| compound | space group | method | vibrational free energy (50 K) [meV/atom] | vibrational free energy (100 K) [meV/atom] | vibrational free energy (200 K) [meV/atom] | vibrational free energy (298 K) [meV/atom] | vibrational free energy (600 K) [meV/atom] | vibrational free energy (1000 K) [meV/atom] |
|---|---|---|---|---|---|---|---|---|
| MoYSr2O6 double perovskite | - | r²SCAN+U | 55 | 53 | 42 | 22 | -78 | -267 |
| Ca(SCN)2·4H2O | P3221 | r²SCAN+rVV10 | 174 | 172 | 164 | 149 | 75 | -67 |
| KLi3B4O8 | R-3 | r2SCAN | 108 | 107 | 102 | 91 | 31 | -98 |
| SrPd intermetallic | Cmcm | r2SCAN | 16 | 9 | -22 | -64 | -239 | -531 |
| silver magnesium indium telluride AgMg2InTe4 | I-42m | r²SCAN+rVV10 | 23 | 15 | -13 | -52 | -215 | -491 |
| ScGeNbO6 | P42nm | r2SCAN | 73 | 72 | 65 | 52 | -24 | -180 |
| huangite (CaAl6S4O28H12) | - | r²SCAN+rVV10 | 149 | 148 | 144 | 134 | 79 | -39 |
| calcium iron oxide Ca4FeO5 | C2/m | r²SCAN+U | 54 | 53 | 44 | 27 | -65 | -245 |